1. tetragonal tungsten bronze Ba3Nb5O15: r2SCAN+DMFT at 600 K, paramagnetic m*/m_DFT from DMFT 1.09, DMFT electronic specific heat coefficient per formula unit 7.6 mJ/(mol K²), largest equal-time local moment ⟨m_z²⟩^(1/2) from dynamical mean-field theory (DMFT) 1.36 μB, largest long-lived local moment along one axis in paramagnetic DMFT 0.07 μB, DMFT spectral gap in the paramagnetic state 0.0 eV